Computed values

LaNiRuGa2 (space group I-4m2) | r2SCAN meta-GGA | volume 18.2 Å³/atom
PbTeSe (Se content 25.7%) (space group Fm-3m), randomly mixed alloy | r²SCAN+rVV10 | volume 32.8 Å³/atom
Mg3MnO4 (space group I4/mmm) | HSE06 hybrid DFT (remark: not the ground state) | volume 9.8 Å³/atom
Ti2V3Fe (space group R-3m) | r2SCAN meta-GGA | volume 14.0 Å³/atom